First-principles data

PBEsol predicts that Mg1 Se1 (P4_2/mnm) has a static dielectric constant ε0 of 7. r2SCAN gives Rb2LaNb2O7Cl (P4/mmm) a static dielectric constant ε0 of 58.